Calculated properties

- Li₃Ca₂SbO₆ (C2/m): r2SCAN+rVV10 cell volume V (Z = 2) 274.3 Å³
- MgNi₁₅Sn₄ (P4/mmm): DFT-r2SCAN volume of the unit cell (20 atoms) 248.0 Å³
- Ca₃ZnAg₂ (P4/mmm): BLYP unit-cell volume (Z = 1) 157.0 Å³
- Ba₅Bi₂S₂ (Cmc2₁): r2SCAN+rVV10 volume of the unit cell (36 atoms) 1469 Å³, volume per atom 40.80 Å³
- ZrHfO4 (P4/mmm): DFT-r2SCAN unit cell volume 65.30 Å³, number of formula units Z 1
- NbNi₃P₂ (Pm): DFT-r2SCAN cell volume V (18 atoms) 216.9 Å³
- Tl₂Ag₂CdF₆ (C2/m): DFT-r2SCAN volume of the conventional unit cell 396.2 Å³, number of atoms in the cell 22
- RuIr3 (Pm-3m): DFT-PBE unit-cell volume 57.24 Å³, number of atoms in the cell 4
- Zr₄FeCu₃ (Pmmm): DFT-PBEsol unit cell volume (8 atoms) 131.5 Å³
- ThVB₄ (Cmmm): DFT-PBE unit-cell volume 262.6 Å³, number of formula units Z 4, volume per atom 10.94 Å³
- Pd4Se (P-421c): DFT-r2SCAN unit cell volume 158.7 Å³, number of formula units Z 2, volume per atom 15.87 Å³
- gray arsenic (R3̄m): r2SCAN+rVV10 conventional cell volume (hexagonal axes) 131.1 Å³, number of atoms in the cell 6
- Hf₃GaN (Cmcm): PET-OMAD-S (machine-learned potential) conventional cell volume 321.3 Å³, number of atoms in the cell 20
- Mn2PI (Cm): DFT-PBE volume of the unit cell 163.6 Å³, number of atoms in the cell 8
- VCrSe₄ (P2/m): rVV10 (remark: doubtful) conventional cell volume (Z = 1) 124.8 Å³, volume per atom 20.80 Å³
- NaMgBO₃ (C2/c): DFT-PBEsol cell volume (Z = 4) 239.6 Å³